First-principles data

We ran optB88-vdW on Al2ZnLaSi in Fmm2 and found that its density of states within about 0.4 eV of the Fermi energy is 0.466 states/eV per atom.
When InTi4As3 in P6_3/mmc (biaxial ε_∥ = +1%, (11-20) plane) is calculated with GGA-PBEsol, the density of states within about 0.4 eV of the Fermi energy is 0.620 states/eV per atom, the energy difference ΔE with respect to the unstrained lattice is 1.736 meV/atom and the half-trace of the in-plane stress tensor (compression negative) is 1.700 GPa.